Computed values

orthorhombic SrSnSe2 [Pmc21, #26] by HSE06 => calculated band gap 0.67 eV